Within PBE, FeAg3 (Pm-3m) (remark: not the ground state) is found to have a total spin moment of 3.03 μB per formula unit.

monoclinic In2Ti2O7 (C2/m, #12) was studied in r2SCAN, where its total spin moment equals 0.00 μB per formula unit.

Within r2SCAN+rVV10, hexagonal Li2HgB2 (P63/mmc, #194) is found to have a total spin moment of 0.00 μB per formula unit.

Within PBEsol+SOC, cubic MoCo3 (Pm-3m, #221) (remark: another spin order may be lower) is found to have a total spin moment of 0.56 μB per formula unit.

tetragonal Na5Mn5P4N (P4/n, #85) was studied in r2SCAN, where its total spin moment equals 0.00 μB per formula unit.

Within HISS, orthorhombic CoPt2Cu (Pmmm, #47) is found to have a total spin moment of 2.75 μB per formula unit.

Within revTPSS, cubic Cr23C6 (Fm-3m, #225) is found to have a total spin moment of 0.00 μB per formula unit.

Within r2SCAN+U, rhombohedral PbLa2O4 (R-3m, #166) is found to have a total spin moment of 0.00 μB per formula unit.

Within r2SCAN, hexagonal PrTb3 (P63/mmc, #194) (remark: 4f moments left out; the magnetic order is undecided) is found to have a total spin moment of 0.00 μB per formula unit.

triclinic Ba3Ti4F18 (P-1, #2) was studied in r2SCAN (remark: the magnetic order is undecided), where its total spin moment equals 4.0 μB per formula unit.

Within r2SCAN, hexagonal ErNi6Ge4 (P-6m2, #187) (remark: 4f moments left out) is found to have a total spin moment of 0.00 μB per formula unit.

Within r2SCAN+rVV10, monoclinic NiTiF8 (C2/c, #15) is found to have a total spin moment of 0.00 μB per formula unit.

Within LDA, cubic Pt7Ni (Fm-3m, #225) (remark: doubtful; other calculations of this phase find no net moment) is found to have a total spin moment of 1.49 μB per formula unit.

tetragonal Mg2SnGeAs4 (I-4, #82) was studied in r2SCAN, where its total spin moment equals 0.00 μB per formula unit.

Within r2SCAN, orthorhombic RuOsB4 (Pmm2, #25) is found to have a total spin moment of 0.00 μB per formula unit.

tetragonal BaGe2P2 (P42mc, #105) was studied in r2SCAN, where its total spin moment equals 0.00 μB per formula unit.

Within PBEsol, tetragonal MnPt6In (P4/mmm, #123) is found to have a total spin moment of 4.05 μB per formula unit.

Within PBE, Mn3Al (Pm-3n) is found to have a total spin moment of 0.00 μB per formula unit.

rhombohedral Cr2OSe (R-3m, #166) was studied in PBE (remark: another spin order may be lower), where its total spin moment equals 7.49 μB per formula unit.

Within r2SCAN, monoclinic RbFeSe2 (C2/c, #15) is found to have a total spin moment of 0.00 μB per formula unit.

Within PBEsol, orthorhombic ScO (Pmmn, #59) is found to have a total spin moment of 0.00 μB per formula unit.

CuSn2Sb3 (Cm) was studied in r2SCAN+rVV10, where its total spin moment equals 0.00 μB per formula unit.

Within PBE, Ba2TmBiO6 (R-3) (remark: 4f moments left out) is found to have a total spin moment of 0.00 μB per formula unit.

tetragonal LuOs2Be4 (P42/mnm, #136) was studied in r2SCAN, where its total spin moment equals 0.00 μB per formula unit.

tetragonal RbK2Cu2F7 (I4/mmm, #139) was studied in r2SCAN+U, where its total spin moment equals 0.00 μB per formula unit.

KEuFe4As4 (P4/mmm) was studied in r2SCAN, where its total spin moment equals 0.00 μB per formula unit.

Within vdW-DF, ScTa4Fe5 (P4/mmm) (remark: other calculations of this phase find no net moment) is found to have a total spin moment of 2.80 μB per formula unit.

tetragonal Pd6Cu7 (I4/mmm, #139) was studied in r2SCAN, where its total spin moment equals 0.00 μB per formula unit.

SrLa2CoO6 (P21/c) was studied in r2SCAN+U (remark: the magnetic order is undecided), where its total spin moment equals 1.0 μB per formula unit.

Within r2SCAN, orthorhombic La4Ni3Rh (Pmm2, #25) is found to have a total spin moment of 0.00 μB per formula unit.

NiRh4Zn (C2/m) was studied in r2SCAN, where its total spin moment equals 2.19 μB per formula unit.

Within PBEsol, L21 MnFe2Al (remark: not the ground state) is found to have a total spin moment of 2.02 μB per formula unit.